Simulation summary

At the GGA-PBEsol level, InGa3Al4As8 [R3m] shows a reciprocal of the direction-averaged inverse hole effective mass of 0.215 m₀.
According to TASK, hexagonal silica (SiO2) [P6322, no. 182] (-2.4% [0001] uniaxial strain, lateral dimensions fixed) has a reciprocal of the direction-averaged inverse hole effective mass of 1.622 m₀.
According to v2-sregTM, Li2B2STe2Se [C2] has a reciprocal of the direction-averaged inverse hole effective mass of 0.364 m₀.
At the TPSS level, InAl2P2As [P3m1] shows a reciprocal of the direction-averaged inverse hole effective mass of 0.268 m₀.
At the GGA-PBEsol level, tetragonal BaCuTeF [P4/nmm, no. 129] shows a reciprocal of the direction-averaged inverse hole effective mass of 0.472 m₀.
According to r²SCAN, LaHfNO2 [Pmma] (at 2.5 GPa) has a reciprocal of the direction-averaged inverse hole effective mass of 0.635 m₀.
At the SG4 level, monoclinic potassium metathiosilicate (K2SiS3) [C2/m, no. 12] (remark: doubtful) shows a reciprocal of the direction-averaged inverse hole effective mass of 2.087 m₀.
At the GGA-PBEsol level, orthorhombic In4GaB2N7 [Imm2, no. 44] (remark: doubtful: the gap is so narrow that the bands may be inverted) shows a reciprocal of the direction-averaged inverse hole effective mass of 1.078 m₀.
According to AM05, orthorhombic KAgO2 [Pmmm, no. 47] ((001)-plane biaxial strain: -3%) has a reciprocal of the direction-averaged inverse hole effective mass of 1.666 m₀, a strain energy Es of 11.35 meV per atom and a mean in-plane stress (negative in compression) of -3.891 GPa.
At the LDA level, rhombohedral NaLuSb2O6 [R3, no. 146] shows a reciprocal of the direction-averaged inverse hole effective mass of 1.785 m₀.
According to HLE17, trigonal SrPbTeO6 [P312, no. 149] has a reciprocal of the direction-averaged inverse hole effective mass of 5.241 m₀.
At the GGA-PBEsol level, rhombohedral Cs2Rb2KCuBi2 [R-3m, no. 166] (remark: doubtful) shows a reciprocal of the direction-averaged inverse hole effective mass of 1.469 m₀.